First-principles data

CaPtGe2 (space group Immm, No. 71)
functional: HSE06 + SOC
undoped conductivity over relaxation time (300 K): 290 ×10¹⁸ per Ω m s
undoped conductivity over relaxation time (600 K): 290 ×10¹⁸ per Ω m s
undoped conductivity over relaxation time (900 K): 280 ×10¹⁸ per Ω m s

Sr2HfPbO6 (space group P21/c, No. 14), (010) facet, slab thickness = 11.8 Å
functional: HISS
calculated smallest direct gap: 4.122 eV

BaMgTaN3 (space group Cmcm, No. 63)
functional: r²SCAN
hole mass (along c): 0.55 m_e
hole mass (along a): 0.56 m_e
hole mass (along b): 2.9 m_e

C10H12O3N2 (space group P1, No. 1)
functional: r2SCAN+rVV10
mean Bader charge (C): 0.50 e
mean Bader charge (H): 0.12 e
mean Bader charge (O): -1.21 e
mean Bader charge (N): -1.44 e